DFT results

PuMn2CaO6 (space group Cm) / r2SCAN+U / resistivity times mean free path along worst axis 30.4 ×10⁻¹⁶ Ω m² / spin polarisation of current 100 %
C12H16ClN3O2S (space group P-1) / r2SCAN+rVV10 / electron density of states mass 4.7 m_e / effective density of conduction states at 300 K 2.6e+20 per cm³ / distance to the next conduction band 0.08 eV / hole mass 2.9 m_e / hole density of states mass 3.4 m_e / effective density of valence states at 300 K 1.6e+20 per cm³
AgCrY2C (space group P4/mmm) / r2SCAN meta-GGA / permittivity at 633 nm (ε1) 2.1 / permittivity at 633 nm (ε2) 11
zircon-type yttrium chromate(V) / PBE0 / calculated band gap 3.02 eV
Au5Sb (space group P4/mmm) / r2SCAN meta-GGA / states at the Fermi level 0.25 per eV per atom
BaWO4(001) [I41/a] on top of BaO2(001) [I4/mmm] / r2SCAN+rVV10 / work of separation 0.735 J/m² / shortest distance across 2.73 Å / interface dipole 0.564 eV
Sr(10-10) [P63/mmc]/BN(110) [F-43m] contact / r2SCAN+rVV10 with HSE06 band edges (remark: this method failed a lab check: a barrier's change between two metals on one substrate) / electron barrier 1.79 eV / hole barrier 4.00 eV
Cu2Pt8Ti (space group C2/m) / r2SCAN meta-GGA / field gradient Vzz (Ti) 0.91 ×10²¹ V/m² / field gradient's asymmetry (Ti) 0.82 / quadrupole coupling size (Ti) 5.46 MHz / highest NQR line (Ti) 1.09 MHz / field gradient Vzz (Cu) -0.82 ×10²¹ V/m² / field gradient's asymmetry (Cu) 0.94
Zr5CuS10 (space group P1) / r2SCAN meta-GGA / elastic constant (C45) -1.0 GPa / elastic constant (C46) -2.1 GPa / elastic constant (C56) 18.5 GPa
Zr4C3P (space group P63/mmc) / r2SCAN meta-GGA / states at the Fermi level 0.18 per eV per atom
LaAg2NaCl6 (space group R-3) / r2SCAN + SOC / valence spin splitting 0.00 meV / valence spin splitting coefficient α 0.00 eV Å / conduction spin splitting 0.00 meV / conduction spin splitting coefficient α 0.00 eV Å
cubic spinel germanium nitride, substitutional chromium impurity at the germanium site, Wyck. 8a, frac. coords. 0.12 0.12 0.12 / HSE06 hybrid DFT (remark: further charges may be stable) / transition level above valence band (+2/0) 0.74 eV / transition level below conduction band (+2/0) 2.70 eV / transition level above valence band (0/-1) 2.28 eV / transition level below conduction band (0/-1) 1.16 eV / transition level above valence band (-1/-2) 3.26 eV / transition level below conduction band (-1/-2) 0.18 eV
ammonium dihydrogen phosphate (space group I-42d) / r2SCAN meta-GGA / hole mass (in the ab plane) 9.4 m_e / hole mass (along c) 23 m_e
PdSe (space group P42/m) / HSE06 hybrid DFT / calculated least direct gap 0.69 eV / calculated band gap with spin-orbit coupling 0.29 eV / calculated least direct gap with spin-orbit coupling 0.68 eV [measured: band gap = 0.2 eV (B34, polycrystal, thermal gap, n-type)]
Sn11WS24 (space group R-3) / HSE06+D3 / largest atomic moment 1.03 μB / magnetisation 0.00 T
Fd-3m PrMg2(110) on I-42d SiO2(100) / r2SCAN+rVV10 with HSE06 band edges (remark: this method failed a lab check: a barrier's change between two metals on one substrate; 4f levels left out) / electron barrier 2.55 eV / hole barrier 5.27 eV